Simulation summary

When MnPd5As (P4/mmm) (-2% biaxial strain in the (001) plane) is calculated with DFT (PBEsol) (remark: not the ground state), the near-Fermi-level density of states (DOS, window half-width ≈ 0.4 eV) is 0.426 states/eV per atom, the largest atomic spin magnetic moment is 3.944 μB, the strain energy is 9.555 meV/atom and the average in-plane stress (tensile positive) is -4.924 GPa. We ran optB86b-vdW on C1 Hf4 O1 (No. 109) and found that its near-Fermi-level density of states (DOS, window half-width ≈ 0.4 eV) is 0.430 states/eV per atom. When Nb7 O9 Sr1 (No. 123) is calculated with MS1, the near-Fermi-level density of states (DOS, window half-width ≈ 0.4 eV) is 0.253 states/eV per atom. We ran HISS+SOC on As2 In6 P3 Sb1 (No. 12) and found that its near-Fermi-level density of states (DOS, window half-width ≈ 0.4 eV) is 0.354 states/eV per atom. We ran r²SCAN+D3(BJ) on As2 B3 In3 N4 (No. 38) (remark: doubtful) and found that its near-Fermi-level density of states (DOS, window half-width ≈ 0.4 eV) is 0.173 states/eV per atom. When Ge incorporated on the Ga sublattice in Ag1 Cu1 Ga1 (No. 187) (1 in 12) is calculated with DFT (r2SCAN), the near-Fermi-level density of states (DOS, window half-width ≈ 0.4 eV) is 0.278 states/eV per atom. When Bi substituting for Al (site 1 of 7) in MoAl4 (Cm) (8.33% Bi) is calculated with rev-vdW-DF2, the near-Fermi-level density of states (DOS, window half-width ≈ 0.4 eV) is 0.327 states/eV per atom. We ran DFT (LDA) on Re1 Ti2 V9 (No. 65) and found that its near-Fermi-level density of states (DOS, window half-width ≈ 0.4 eV) is 1.485 states/eV per atom.